MACE-MPA-0+D3(BJ) (machine-learned potential) run on HfSnPtS2Se4 (Cm) finished: volume of the unit cell = 406.7 Å³, number of atoms in the cell = 18
r²SCAN+rVV10 run on C11H14N2O5 (P-1, triclinic) finished: unit cell volume (64 atoms) = 583.7 Å³
HSE06 hybrid DFT run on Fe7Co (Im-3m, cubic) finished: unit cell volume (16 atoms) = 194.0 Å³
r2SCAN meta-GGA run on Li2TaSbO6 (R-3, rhombohedral) finished: unit cell volume (hexagonal axes, Z = 3) = 313.8 Å³
r2SCAN meta-GGA run on SrLaNO (R3m, rhombohedral) finished: cell volume V (hexagonal axes) = 217.7 Å³, number of formula units Z = 3
PBE+D3(BJ) run on In2Ga2Se3Te (P3m1, trigonal) finished: cell volume V = 224.4 Å³, number of formula units Z = 1
r2SCAN meta-GGA run on TaAsO (P21/c) finished: unit-cell volume = 186.1 Å³, number of formula units Z = 4, volume per atom = 15.51 Å³
MACE-MPA-0 (machine-learned potential) run on Cu5Zn2Ga (I4/mmm, tetragonal) finished: volume of the conventional unit cell (16 atoms) = 205.6 Å³
DFT (PBEsol) run on Ge2Sn3SiC6 (P1) finished: volume of the unit cell (12 atoms) = 165.3 Å³
rev-vdW-DF2 run on Pb2SeCTe5 (P3m1) finished: unit cell volume = 258.4 Å³, number of atoms in the cell = 9
r2SCAN meta-GGA run on ordered Cd0.5Zn0.5Te (R3m, rhombohedral) finished: volume of the conventional unit cell (hexagonal axes) = 764.2 Å³, number of atoms in the cell = 24
r²SCAN+rVV10 run on KGaSnSe4 (I222) finished: cell volume V (14 atoms) = 424.3 Å³, volume per atom = 30.31 Å³
DFT-LDA run on Pt5GaP (P4/mmm, tetragonal) finished: cell volume V (7 atoms) = 102.0 Å³
HSE06 hybrid DFT run on Fe3GaPb2 (P6/mmm, hexagonal) finished: cell volume V = 118.3 Å³, number of formula units Z = 1, volume per atom = 19.71 Å³
r²SCAN+rVV10 run on Ni12In6TaTe12 (P21/m, monoclinic) finished: unit-cell volume = 1266 Å³, number of atoms in the cell = 62, volume per atom = 20.42 Å³
PET-OMat-S (machine-learned potential) run on TiSnO4 (Cmmm, orthorhombic) finished: unit cell volume (Z = 2) = 140.0 Å³
DFT (PBEsol) run on TiVFeCo (F-43m, cubic) finished: unit cell volume (16 atoms) = 192.5 Å³
MACE-MPA-0 (machine-learned potential) run on Cd4SnSiO8 (I-4, tetragonal) finished: unit cell volume (28 atoms) = 428.8 Å³
PET-OMAD-S (machine-learned potential) run on Cu2In2Se2TeS (P1) finished: unit cell volume = 195.9 Å³, number of formula units Z = 1
EAM (force field) run on Pd5Cu (P4/mmm) finished: unit-cell volume = 85.93 Å³, number of formula units Z = 1
optB88-vdW run on InS (Fm-3m) finished: unit cell volume = 184.3 Å³, number of formula units Z = 4
r2SCAN meta-GGA run on BaMo3O3N2 (Pmna, orthorhombic) finished: unit cell volume (Z = 6) = 672.3 Å³, volume per atom = 12.45 Å³
MS-B86bl run on SrY2Ag2Au (I4mm, tetragonal) finished: unit cell volume (Z = 4) = 610.7 Å³, volume per atom = 25.44 Å³
r²SCANh run on Ni3CdInS2 (R-3m, rhombohedral) finished: unit cell volume (hexagonal axes) = 336.2 Å³, number of formula units Z = 3, volume per atom = 16.01 Å³
r2SCAN meta-GGA run on MnIr (I41/amd, tetragonal) finished: unit cell volume = 979.9 Å³, number of atoms in the cell = 72
HSE06 hybrid DFT run on FeGe2 (I4/mcm) (remark: doubtful) finished: volume of the unit cell (12 atoms) = 180.2 Å³, volume per atom = 15.02 Å³
PET-OMAD-S (machine-learned potential) run on HfPtCuIn (F-43m, cubic) finished: conventional cell volume (Z = 4) = 267.2 Å³, volume per atom = 16.70 Å³
r2SCAN meta-GGA run on ScPt6In (P4/mmm, tetragonal) finished: conventional cell volume = 127.7 Å³, number of formula units Z = 1
r2SCAN meta-GGA run on PtPdSn4 (P4/mmm) finished: cell volume (Z = 1) = 136.6 Å³
DFT (PBEsol) run on Hf3InN4 (Pm-3m, cubic) finished: cell volume V = 94.09 Å³, number of formula units Z = 1
CHGNet 0.3.0+D3(BJ) (machine-learned potential) run on CsNaF2 (R-3m, rhombohedral) finished: conventional cell volume (hexagonal axes) = 231.7 Å³, number of formula units Z = 3
r²SCAN+U run on Cu4CoTa3O12 (R3, rhombohedral) finished: unit cell volume (hexagonal axes, Z = 3) = 650.4 Å³